* MgPt₃N₃F₃ (No. 6): PET-MAD-S 1.6 (machine-learned potential) unit cell volume (10 atoms) 135.1 Å³, volume per atom 13.51 Å³
* LuBi2O4Br (P4/mmm): r²SCANh unit cell volume (Z = 1) 135.9 Å³, volume per atom 16.99 Å³
* WPt5Pd2 (Fmmm): EAM (force field) unit cell volume (Z = 4) 489.3 Å³
* BaZnOSe (No. 156): DFT-LDA volume of the unit cell (Z = 1) 86.38 Å³, volume per atom 21.60 Å³
* monoclinic ZrO₂: rVV10 conventional cell volume 146.2 Å³, number of formula units Z 4
* Pb6SeTe5 (P-3m1): GFN1-xTB (tight binding) volume of the unit cell 353.5 Å³, number of atoms in the cell 12
* GdTi14Ge16TaO48 (R3): r²SCAN+U+rVV10 volume of the unit cell (hexagonal axes) 3343 Å³, number of formula units Z 3, volume per atom 13.93 Å³
* Ba3SrZr2O8 (Amm2): r²SCAN volume of the conventional unit cell 464.7 Å³, number of formula units Z 2, volume per atom 16.60 Å³